- tin disulfide (SnS2) (space group P42/nmc): r2SCAN+rVV10 vacuum level offset ΔE_vac between the two sides of an isolated layer 0.00 eV